Simulation summary

## Ca3SiO (Imma), neutral Si vacancy, Si-rich
r2SCAN meta-GGA results
unrelaxed formation energy: 3.49 eV
change of net moment: 0.0 μB